Calculated properties

## amorphous As35Ge23Se42
r²SCAN+rVV10 results
remark: a learned potential made the glass
isochoric specific heat capacity from harmonic phonons at 100 K: 0.219 kJ/(kg K)
isochoric specific heat capacity from harmonic phonons at 150 K: 0.266 kJ/(kg K)
isochoric specific heat capacity from harmonic phonons at 200 K: 0.290 kJ/(kg K)
isochoric specific heat capacity from harmonic phonons at 250 K: 0.302 kJ/(kg K)
isochoric specific heat capacity from harmonic phonons at 300 K: 0.309 kJ/(kg K)
isochoric specific heat capacity from harmonic phonons at 400 K: 0.317 kJ/(kg K)

## amorphous Ni50B40Ta10
DFT-r2SCAN results
remark: a learned potential made the glass
isochoric specific heat capacity from harmonic phonons at 500 K: 0.439 kJ/(kg K)
isochoric specific heat capacity from harmonic phonons at 600 K: 0.451 kJ/(kg K)

## amorphous Co77P23
DFT-r2SCAN results
remark: a learned potential made the glass
isochoric specific heat capacity from harmonic phonons at 500 K: 0.456 kJ/(kg K)
isochoric specific heat capacity from harmonic phonons at 600 K: 0.462 kJ/(kg K)

## amorphous ZrHfYTiO<sub>x</sub> (Zr:Hf:Y:Ti = 33:27:21:19)
r²SCAN+rVV10 results
remark: a learned potential made the glass
isochoric specific heat capacity from harmonic phonons at 100 K: 0.158 kJ/(kg K)
isochoric specific heat capacity from harmonic phonons at 150 K: 0.246 kJ/(kg K)
isochoric specific heat capacity from harmonic phonons at 200 K: 0.315 kJ/(kg K)
isochoric specific heat capacity from harmonic phonons at 250 K: 0.365 kJ/(kg K)
isochoric specific heat capacity from harmonic phonons at 300 K: 0.401 kJ/(kg K)
isochoric specific heat capacity from harmonic phonons at 400 K: 0.447 kJ/(kg K)